First-principles data

| formula | symmetry | theory | unit cell volume [Å³] | number of atoms in the cell |
|---|---|---|---|---|
| ordered Mg₀.₅Zn₀.₅O | Pmn2₁ | DFT-PBE | 102.6 | 8 |